Calculated properties

Sr2CdAuZn4 (Pm) by PBEsol (remark: doubtful: it relaxed to a cell whose proportions differ from the given one's by over 8%) → volume of the conventional unit cell (Z = 1) 170.5 Å³
Cs2CdTiO4 (I-4) by r²SCAN → conventional cell volume 327.6 Å³, number of formula units Z 2